PBEsol gives BaHfCCl [R3m] a unit-cell volume (hexagonal axes) of 237.9 Å³ and a number of atoms in the cell of 12.

r²SCAN gives Ti3AlNaO8 [Cm, no. 8] a unit cell volume of 279.2 Å³ and a number of atoms in the cell of 26.

PBE predicts that IrRbSe2 [R-3m, no. 166] has a unit-cell volume (hexagonal axes) of 295.8 Å³ and a number of atoms in the cell of 12.

PET-MAD-S 1.6 (machine-learned potential) predicts that SnHg2S2Te [I4/mmm, no. 139] has a unit cell volume (Z = 2) of 303.6 Å³.

HSE06 predicts that Zr2RuHg [P4/mmm] has a unit cell volume of 77.18 Å³ and a number of atoms in the cell of 4.

PBEsol gives NbCu7 [Fm-3m] a unit cell volume (32 atoms) of 397.5 Å³ and a volume per atom of 12.42 Å³.

r2SCAN+rVV10 predicts that Sc2Si2N4Se [R-3m, no. 166] has a unit cell volume (hexagonal axes, Z = 3) of 324.5 Å³ and a volume per atom of 12.02 Å³.

SevenNet-l3i5 (machine-learned potential) predicts that Bi2InScO6 [R3, no. 146] has a unit cell volume (hexagonal axes) of 433.4 Å³ and a number of atoms in the cell of 30.